DFT results

Task: estimate the PBEsol+DMFT result for CoAl4 (I4/mmm).
Answer: γ_el 5.980 mJ/(mol K²)

Task: estimate the first-order quasi-harmonic phonons in HSE06 (with r2SCAN's k-mesh correction) result for PrTaO4 (C2/c).
Answer: coefficient of linear thermal expansion α_L at 300 K, averaged over directions (HSE06 hybrid functional) 9.8 ×10⁻⁶ K⁻¹, linear expansion coefficient α averaged over 300–1000 K with the HSE06 hybrid functional 10.8 ×10⁻⁶ K⁻¹, mode-averaged Gruneisen parameter ⟨γ⟩ from HSE06 at T = 300 K 1.69, thermal pressure coefficient γ_V at 300 K calculated with HSE06 3.97 MPa/K, Reuss bound on the bulk modulus at 300 K calculated with the HSE06 hybrid functional 129.8 GPa and constant-pressure heat capacity C_p at 300 K (HSE06) 117.0 J/(mol K)